Simulation summary

hybrid DFT (HSE06) predicts that TiLi2Cl6 (R-3, #148) has a theoretical band gap of 3.41 eV.
r2SCAN+rVV10 predicts that CuRhBa2 (P63/mmc, #194) (remark: metallic, and in good metals electrons carry most of the heat) has a bulk over shear modulus of 3.70, a longitudinal sound speed of 2.42 km/s, a transverse sound speed of 1.08 km/s, a mean sound speed of 1.22 km/s, a Debye temperature of 111 K and a minimum lattice thermal conductivity of 0.24 W/(m K).
DFT (r2SCAN) gives Ti3Pt2In3 (P-62m) a resistivity times mean free path along worst axis of 58.1 ×10⁻¹⁶ Ω m² and a spin polarisation of current of 1 %.
DFT (r2SCAN) gives Ni7GeN (Pmma, #51) (remark: the magnetic order is undecided) a largest atomic moment of 0.87 μB, a magnetisation of 0.32 T, a size of the spin polarisation at Fermi level of 45 % and a lead of parallel spins over the best other order of 0.0 meV per magnetic atom.
r2SCAN+rVV10 predicts that the Nb3Pt (100)/ThSe (100) interface has a work of separation of 2.57 J/m², a shortest distance across of 2.56 Å and a contact potential of 1.71 eV.
hybrid DFT (HSE06) gives interstitial H in Lu6WO12 (R-3) a transition level above valence band (+1/0) of 3.46 eV, a transition level below conduction band (+1/0) of 0.86 eV, a transition level above valence band (0/-1) of 3.73 eV and a transition level below conduction band (0/-1) of 0.59 eV.
DFT (r2SCAN) predicts that Sn2Au3Ge2 (C2/m, #12) has a permittivity at 633 nm (ε1) of -22 and a permittivity at 633 nm (ε2) of 26.
DFT (r2SCAN) gives InAl4P3Bi2 (R3m, #160) (on the lattice of InAl4P3Sb2) a mean distance to the nearest neighbour of 2.431 Å and a mean distance from the Bi site to its 4 nearest neighbours of 2.655 Å.